First-principles data

G₀W₀@r²SCAN gives body-centered tetragonal NbO$_2$ in I4$_1$/a a complexity factor of the electrons by G0W0 of 3.1, an electron mass by G0W0, in the lightest direction of 1.90 mₑ, an electron mass by G0W0, in the heaviest direction of 2.86 mₑ, an assured complexity factor of the electrons by G0W0 of 3.1 and an assured density-of-states mass of the electrons by G0W0 of 3.98 mₑ.